Q: What does SOGGA11 give for TiCo2Ge (I4/mmm) (remark: another spin order may be lower)?
A: The net magnetic moment is 1.99 μB/formula unit.

Task: estimate the HSE06 hybrid DFT result for ScMn3S4 (No. 221) (remark: not the ground state).
Answer: net magnetic moment 14.02 μB/formula unit

Task: estimate the r2SCAN+rVV10 result for Sr2Sc3Bi4 (No. 14).
Answer: net magnetic moment 1.00 μB/formula unit

Q: What does r2SCAN+rVV10 give for NaLiMg2As2 (P63mc)?
A: The net magnetic moment is 0.00 μB/formula unit.

Task: estimate the GGA-PBE result for MnFeAs (No. 189) (remark: other calculations of this phase find no net moment).
Answer: net magnetic moment 4.47 μB/formula unit

Q: What does r2SCAN+rVV10 give for SrPbI4 (No. 13)?
A: The net magnetic moment is 0.00 μB/formula unit.

Q: What does GGA-PBE give for B3O3N (P63/m)?
A: The net magnetic moment is 0.00 μB/formula unit.

Q: What does r2SCAN+U give for CePO4 (No. 63) (remark: the magnetic order is undecided)?
A: The net magnetic moment is 0.00 μB/formula unit.

Task: estimate the GGA-PBEsol result for VNbO4 (No. 119) (remark: another spin order may be lower).
Answer: net magnetic moment 1.83 μB/formula unit

Task: estimate the r2SCAN+U result for Mn2VO5 (No. 62).
Answer: net magnetic moment 4.0 μB/formula unit

Task: estimate the HSE06 hybrid DFT result for In2GeTe (No. 122).
Answer: net magnetic moment 0.00 μB/formula unit

Task: estimate the r2SCAN+rVV10 result for Sn2S3 (No. 166).
Answer: net magnetic moment 0.00 μB/formula unit

Q: What does r2SCAN meta-GGA give for HgIn2Se4 (I-4)?
A: The net magnetic moment is 0.00 μB/formula unit.

Q: What does r2SCAN+rVV10 give for MgCoSb2 (R-3m)?
A: The net magnetic moment is 0.00 μB/formula unit.

Q: What does r2SCAN meta-GGA give for Mn4BeB3 (Imm2)?
A: The net magnetic moment is 9.13 μB/formula unit.

Task: estimate the HSE06 hybrid DFT result for rutile SnO2 (P42/mnm).
Answer: net magnetic moment 0.00 μB/formula unit

Task: estimate the r2SCAN meta-GGA result for NaEuO(SO4) (No. 67) (remark: the magnetic order is undecided).
Answer: net magnetic moment 6.0 μB/formula unit

Q: What does r2SCAN+U give for ZnMn2SnO6 (No. 146)?
A: The net magnetic moment is 8.0 μB/formula unit.

Q: What does HSE06 hybrid DFT give for La4FeSb2S10 (No. 57) (remark: in its own antiferromagnetic order)?
A: The net magnetic moment is 0.00 μB/formula unit.

Task: estimate the GGA-PBEsol result for Ba2CoN (No. 140).
Answer: net magnetic moment 0.00 μB/formula unit

Task: estimate the r2SCAN+rVV10 result for GeH2·NH3·H2O (No. 4).
Answer: net magnetic moment 0.00 μB/formula unit

Q: What does r2SCAN+rVV10 give for AlB3O6 (P21)?
A: The net magnetic moment is 0.00 μB/formula unit.

Task: estimate the r2SCANh result for UAl3 (No. 221) (remark: in its own antiferromagnetic order).
Answer: net magnetic moment 0.00 μB/formula unit

Q: What does r2SCAN+rVV10 give for super-Cmcm InSb?
A: The net magnetic moment is 0.00 μB/formula unit.

Task: estimate the r2SCAN+U+rVV10 result for V2BrClF4 (No. 11).
Answer: net magnetic moment 0.00 μB/formula unit

Task: estimate the r2SCAN meta-GGA result for Ba2YO3Cl (P4/nmm).
Answer: net magnetic moment 0.00 μB/formula unit

Task: estimate the r2SCAN meta-GGA result for Cd2Si2Sb3P (No. 5).
Answer: net magnetic moment 0.00 μB/formula unit

Q: What does r2SCAN+rVV10 give for CsSnF3 (No. 221)?
A: The net magnetic moment is 0.00 μB/formula unit.

Q: What does GGA-PBEsol give for SrFeGe (No. 129) (remark: not the ground state)?
A: The net magnetic moment is 1.42 μB/formula unit.

Task: estimate the rev-vdW-DF2 result for B9C2N9 (No. 1).
Answer: net magnetic moment 0.00 μB/formula unit

Q: What does GGA-PBE give for Cs2RbGdI6 (No. 146)?
A: The net magnetic moment is 7.0 μB/formula unit.

Q: What does HSE06 hybrid DFT give for Ba2SrCoSe6 (No. 225) (remark: another spin order may be lower)?
A: The net magnetic moment is 1.50 μB/formula unit.